Calculated properties

crystal  space group  case  method  remark  result
MgCrSi4O10  P4/ncc, no. 130  -  r2SCAN+U  -  electron density of states mass 0.63 m_e; effective density of conduction states at 300 K 1.3e+19 per cm³; distance to the next conduction band of its spin 0.23 eV; distance to the next valence band of its spin 0.00 eV
Hf3Ti5Zn2  Amm2, no. 38  -  PBEsol  -  formation energy -0.06 eV/atom
NbFe6P4  P-6m2, no. 187  -  r²SCAN  -  largest spin moment within a sphere 2.13 μB
tin(II) monofluorophosphate  P21/c, no. 14  H_i  r2SCAN+rVV10 with HSE06 band edges  -  transition level above valence band (+1/-1) 2.00 eV; transition level below conduction band (+1/-1) 2.45 eV
NbAuBi  I4/mmm  -  r²SCAN  -  unscreened plasma energy of free electrons 4.74 eV; least unscreened plasma energy over polarisations 2.42 eV; lowest plasmon 13.15 eV; sunlight absorbed by an opaque piece 44 %; daylight through a 10 nm film 24 %; width of hyperbolic range 0.00 eV
MnSiON  Pca21, no. 29  -  r²SCAN  -  plasma frequency 0.47 eV; rms Fermi velocity 1.88 ×10⁵ m/s; resistivity times mean free path 446 ×10⁻¹⁶ Ω m²; lowest plasma frequency 0.36 eV; highest plasma frequency 0.61 eV; resistivity times mean free path along best axis 292 ×10⁻¹⁶ Ω m²
BaCa2MgSi2O8  P-3, no. 147  -  r2SCAN with HSE06 band edges  only lower bounds  p type limit above valence band 0.78 eV; n type limit below conduction band 1.50 eV
MgAl2O4(111)/Ta3N5(110) interface  -  -  r2SCAN+rVV10  -  work of separation 2.22 J/m²; shortest distance across 1.85 Å; interface dipole -2.67 eV
AgScTe2  R-3m, no. 166  -  r²SCAN  -  volume 26.9 Å³/atom
HfCuAs2  P4/nmm, no. 129  -  r²SCAN  -  volume 16.7 Å³/atom
Fe3Ni3Al2  Pmmm  -  r2SCAN+SOC  -  spin magnetisation 1.19 T
Ni2Hf0.5Ta0.5Al  Fm-3m, no. 225  random substitutional alloy  r²SCAN  -  mixing energy -6.4 meV/atom; interaction parameter -0.102 eV per shared site; density 10.01 g/cm³; volume above Vegard's law 0.1 %
Pd2SnBi  Pbcm, no. 57  Mössbauer signal from 119Sn nuclei  r²SCAN  -  isomer shift against CaSnO3 or SnO2 (Sn) 1.97 mm/s; quadrupole splitting (Sn) -0.44 mm/s; field gradient Vzz (Sn) 5.10 ×10²¹ V/m²; field gradient's asymmetry (Sn) 0.55
CsGa3  I-4m2, no. 119  -  r²SCAN  -  mean longitudinal polar phonon 14 meV
InAlO  P1, no. 1  -  r²SCAN  -  density 5.43 g/cm³; cohesive energy 4.72 eV/atom; states at Fermi level 0.20 per eV per atom
Pd5SnBi  P4/mmm  -  r²SCAN  -  field gradient Vzz (Sn) -5.00 ×10²¹ V/m²; field gradient's asymmetry (Sn) 0.00; field gradient Vzz (Bi) -0.45 ×10²¹ V/m²; field gradient's asymmetry (Bi) 0.00; quadrupole coupling size (Bi) 4.59 MHz; highest NQR line (Bi) 0.766 MHz